First-principles data

[r²SCAN+rVV10] a-Ta₀.₉₂Nb₀.₀₈O₂.₅ (remark: a learned potential made the glass): vibrational entropy at 300 K = 2.44 k_B per atom, ZPE = 71.8 meV per atom
[DFT (r2SCAN)] Sm2Re3Si5 (P4/mnc) (remark: 4f levels left out): energy above hull (E_hull) = 0.0 meV per atom, Fermi-level density of states = 0.36 per eV per atom, Sommerfeld parameter γ from the bare DOS at E_F = 8.4 mJ/(mol K²), ρ = 9.80 g/cm³, spin-orbit-corrected formation energy per atom = -0.608 eV atom⁻¹
[r²SCAN+rVV10] a-Se₆₅Sb₂₇Sn₈ (remark: a learned potential made the glass): vibrational entropy at 300 K = 5.35 k_B per atom, ZPE = 22.3 meV per atom
[harmonic phonons in HSE06 (with PBEsol+U's Born charges)] SrNi₄O₈ (R3̄m): HSE06 vibrational entropy S_vib at 298 K = 192 J/(mol K), HSE06 harmonic constant-volume heat capacity C_V at 298 K = 224 J/(mol K), ω_upper/ω_lower of the lowest phonon gap (HSE06, 1 if none) = 1, HSE06 highest zone-center phonon frequency without the non-analytical correction = 678 1/cm, wavenumber of the largest imaginary mode at the HSE06 level (written as negative, 0 if absent) = 0 1/cm, lowest ω_opt(Γ) from HSE06 (< 0 if imaginary) = 94 1/cm
[r²SCAN+rVV10] silicon monoselenide (SiSe) (Cmc2₁): constant-volume heat capacity at 50 K = 14.4 J/(mol K), constant-volume heat capacity at 100 K = 24.8 J/(mol K), constant-volume heat capacity at 200 K = 37.2 J/(mol K), constant-volume heat capacity at 298 K = 43.0 J/(mol K), constant-volume heat capacity at 600 K = 48.0 J/(mol K), constant-volume heat capacity at 1000 K = 49.2 J/(mol K)
[r²SCAN+rVV10] AlGeSe₃ (P3̄1m): S_vib(50 K) = 17.5 J/(mol K), S_vib(100 K) = 55.5 J/(mol K), S_vib(200 K) = 119.5 J/(mol K), S_vib(298 K) = 164.0 J/(mol K), S_vib(600 K) = 247.5 J/(mol K), S_vib(1000 K) = 310.5 J/(mol K)
[DFT-PBEsol] SrZn₂P₂ (P3̄m1): entropy at 298.15 K = 158.40 J/(mol K)
[PBEsol+DMFT] BaNiSn₂ (R3̄m), same cell size and shape as BaPdSn₂: Sommerfeld constant = 4.580 mJ/(mol K²)
[r²SCAN, harmonic, at constant volume] Mo₂Si (I4/mcm): constant-volume heat capacity at 298 K (r2SCAN, harmonic approximation) = 65.4 J/(mol K)
[DFT (r2SCAN)] V₆SnSb (Pm3̄): energy above hull (E_hull) = 16 meV per atom, atomisation energy per atom = 4.43 eV atom⁻¹, Fermi-level density of states = 0.87 per eV per atom, Sommerfeld parameter γ from the bare DOS at E_F = 16.32 mJ/(mol K²), ρ = 7.61 g/cm³, spin-orbit-corrected formation energy per atom = -0.196 eV atom⁻¹
[DFT (r2SCAN)] ScCoRu (Imma): energy above hull (E_hull) = 31 meV per atom, atomisation energy per atom = 5.36 eV atom⁻¹, Fermi-level density of states = 0.49 per eV per atom, Sommerfeld parameter γ from the bare DOS at E_F = 3.42 mJ/(mol K²), ρ = 7.54 g/cm³
[DFT (r2SCAN)] Fe₃Co₅ (Cmmm): energy above hull (E_hull) = 15 meV per atom, atomisation energy per atom = 4.85 eV atom⁻¹, Fermi-level density of states = 0.68 per eV per atom, Sommerfeld parameter γ from the bare DOS at E_F = 12.72 mJ/(mol K²), ρ = 8.49 g/cm³
[r²SCAN, harmonic, at constant volume] Nd₆C₃F₂ (C2/m), element: F: constant-volume heat capacity at 298 K (r2SCAN, harmonic approximation) = 249 J/(mol K)
[r²SCAN+rVV10] a-Si₀.₄₂C₀.₄₁H₀.₁₇ (1.916 g/cc) (remark: a learned potential made the glass): vibrational entropy at 300 K = 1.202 k_B per atom, ZPE = 123 meV per atom
[PBEsol+DMFT] CaNb3O8 (Cm): Sommerfeld constant = 16.84 mJ/(mol K²)
[r²SCAN+U] BiMg₂MnO₆ (R3): S_vib(50 K) = 9 J/(mol K), S_vib(100 K) = 35 J/(mol K), S_vib(200 K) = 107 J/(mol K), S_vib(298 K) = 175 J/(mol K), S_vib(600 K) = 326 J/(mol K), S_vib(1000 K) = 448 J/(mol K)
[DFT (r2SCAN)] TaNb₁₄Sn (P4/mmm): energy above hull (E_hull) = 35 meV per atom, atomisation energy per atom = 6.37 eV atom⁻¹, Fermi-level density of states = 1.14 per eV per atom, Sommerfeld parameter γ from the bare DOS at E_F = 43.2 mJ/(mol K²), ρ = 9.09 g/cm³, spin-orbit-corrected formation energy per atom = -0.041 eV atom⁻¹
[DFT (r2SCAN)] CsAlSiO₄ (Pna2₁): S_vib(50 K) = 22.4 J/(mol K), S_vib(100 K) = 53.2 J/(mol K), S_vib(200 K) = 106.4 J/(mol K), S_vib(298 K) = 149.8 J/(mol K), S_vib(600 K) = 245.7 J/(mol K), S_vib(1000 K) = 327.6 J/(mol K)
[DFT (r2SCAN)] Ni₆SnTeSe (I4mm): energy above hull (E_hull) = 28 meV per atom, atomisation energy per atom = 4.18 eV atom⁻¹, Fermi-level density of states = 0.55 per eV per atom, Sommerfeld parameter γ from the bare DOS at E_F = 11.70 mJ/(mol K²), ρ = 8.69 g/cm³, spin-orbit-corrected formation energy per atom = -0.182 eV atom⁻¹
[DFT (r2SCAN)] RbY3F10 (Fm-3m): constant-volume heat capacity at 50 K = 55 J/(mol K), constant-volume heat capacity at 100 K = 151 J/(mol K), constant-volume heat capacity at 200 K = 263 J/(mol K), constant-volume heat capacity at 298 K = 304 J/(mol K), constant-volume heat capacity at 600 K = 337 J/(mol K), constant-volume heat capacity at 1000 K = 344 J/(mol K)
[DFT (r2SCAN)] BaMg9Al2 (I41/amd): energy above hull (E_hull) = 4 meV per atom, atomisation energy per atom = 2.13 eV atom⁻¹, Fermi-level density of states = 0.46 per eV per atom, Sommerfeld parameter γ from the bare DOS at E_F = 12.8 mJ/(mol K²), ρ = 2.33 g/cm³
[DFT (r2SCAN)] Ba₂Cu₆GaAl (R3̄m): energy above hull (E_hull) = 88 meV per atom, atomisation energy per atom = 3.49 eV atom⁻¹, Fermi-level density of states = 0.46 per eV per atom, Sommerfeld parameter γ from the bare DOS at E_F = 10.8 mJ/(mol K²), ρ = 6.20 g/cm³
[r²SCAN+rVV10] Rb₂AgCl₃ (Pnma): constant-volume heat capacity at 50 K = 78.6 J/(mol K), constant-volume heat capacity at 100 K = 120.6 J/(mol K), constant-volume heat capacity at 200 K = 141.0 J/(mol K), constant-volume heat capacity at 298 K = 145.8 J/(mol K), constant-volume heat capacity at 600 K = 148.8 J/(mol K), constant-volume heat capacity at 1000 K = 149.4 J/(mol K)
[DFT (r2SCAN)] Co₆₇P₁₈Ti₁₀B₅ metallic glass (remark: a learned potential made the glass): vibrational entropy at 300 K = 3.19 k_B per atom, ZPE = 44.0 meV per atom